Calculated properties

According to HSE06, full-Heusler Fe2TiGe has a unit-cell volume (Z = 4) of 186.6 Å³ and a volume per atom of 11.66 Å³.
At the PBEsol level, TiHfGe2Si2 in C2, #5 shows a unit-cell volume of 188.2 Å³ and a number of formula units Z of 2.
At the r2SCAN level, SnSb2Te4 in R-3m, #166 shows a volume of the conventional unit cell (hexagonal axes) of 706.6 Å³ and a number of atoms in the cell of 21.
According to PBEsol, CsLiCdO2 in P3m1, #156 has a unit-cell volume (Z = 1) of 82.53 Å³.
At the TPSS level, TiRuPtAl in P4mm shows a volume of the conventional unit cell of 57.94 Å³, a number of formula units Z of 1 and a volume per atom of 14.49 Å³.
According to r²SCAN+rVV10, ThO(CO3) in Amm2 has a conventional cell volume (12 atoms) of 140.0 Å³.
At the HSE06 level, Ag2CdSiO4 in I-4, #82 shows a volume of the unit cell of 216.6 Å³ and a number of formula units Z of 2.
According to WC, Ba2CdBi2 in Cmc21 has a volume of the unit cell of 773.6 Å³ and a number of formula units Z of 4.
According to r²SCAN+rVV10, C6H6CuN2O4 in C2/c, #15 has a unit-cell volume of 720.5 Å³, a number of atoms in the cell of 76 and a volume per atom of 9.480 Å³.
According to PET-OMat-S (machine-learned potential), Mn3PtN in P-4m2, #115 (remark: doubtful) has a unit-cell volume of 63.08 Å³ and a number of atoms in the cell of 5.
At the PBEsol level, NiAgCu6 in Pmm2, #25 shows a unit-cell volume of 95.38 Å³ and a number of formula units Z of 1.
According to PBEsol, Ca3Ag2F8 in P2/m, #10 has a volume of the unit cell of 231.6 Å³ and a number of formula units Z of 1.
According to PBEsol, BiIn3O6 in R3 has a cell volume (hexagonal axes, 30 atoms) of 405.6 Å³ and a volume per atom of 13.52 Å³.
According to PBEsol, CuAu-type LiBi has a unit cell volume (Z = 1) of 45.97 Å³ and a volume per atom of 22.99 Å³.
At the r2SCAN level, Ti3V3Pt2 in R32, #155 shows a unit cell volume (hexagonal axes, Z = 3) of 354.2 Å³.
At the r2SCAN level, Y2Zn15Ga2 in R-3m, #166 shows a unit cell volume (hexagonal axes, Z = 3) of 892.6 Å³ and a volume per atom of 15.66 Å³.
At the PBEsol level, Sc4Ir3 in R-3m, #166 shows a cell volume V (hexagonal axes, Z = 3) of 381.7 Å³ and a volume per atom of 18.17 Å³.
At the rev-vdW-DF2 level, ZrV3S5Te3 in P3m1 shows a unit cell volume (12 atoms) of 250.3 Å³ and a volume per atom of 20.86 Å³.
At the PBE level, KZn4AsO3 in P-6m2, #187 shows a cell volume V (9 atoms) of 153.9 Å³.
At the LDA level, ordered Sn0.25Ge0.75Se in Pm, #6 shows a unit cell volume of 182.0 Å³ and a number of atoms in the cell of 8.
At the PET-MAD-S 1.6+D3(BJ) (machine-learned potential) level, In3GaTe2S2 in P3m1 shows a unit cell volume (8 atoms) of 235.1 Å³.
According to PBE, Al4NPSb2 in R3m has a unit cell volume (hexagonal axes, Z = 3) of 541.1 Å³.
At the SCAN level, Au shows a unit cell volume of 68.32 Å³ and a number of atoms in the cell of 4.
At the HSE06 level, Ir2PdZn3 in P4/mmm shows a volume of the conventional unit cell of 82.54 Å³ and a number of formula units Z of 1.